Calculated properties

| crystal | symmetry | theory | result |
|---|---|---|---|
| Ca4Ir | I41/amd | DFT (PBEsol) | cell volume V (Z = 4) 646.3 Å³ |
| Ca2Sc2O5 | C2/m | WC | volume of the unit cell 229.4 Å³; number of atoms in the cell 18 |
| Na2ZnSn2S6 | Fdd2 | r2SCAN meta-GGA | conventional cell volume 2271 Å³; number of atoms in the cell 88 |
| Ta2ReS2Se4 | P3m1 | vdW-DF-cx | cell volume 188.7 Å³; number of atoms in the cell 9; volume per atom 20.97 Å³ |